Computed values

Calculations on titanium (space group #191) with EAM (force field) (remark: without LO-TO splitting) yield a maximum zone-center phonon frequency (no LO-TO splitting) of 285 cm^-1.